r2SCAN predicts that BaSrCo$_{4}$O$_{6}$ in C2/m, monoclinic has a cell volume V of 334.5 Å³ and a number of formula units Z of 2.